At the r2SCAN level, Ag6Ca5Sr [P2/m] shows a mean atomic volume of 26 Å³ per atom.